Calculated properties

1. tetragonal Sc<sub>5</sub>Te (P4/mmm, #123): DFT-PBEsol unit cell volume 137.9 Å³, number of atoms in the cell 6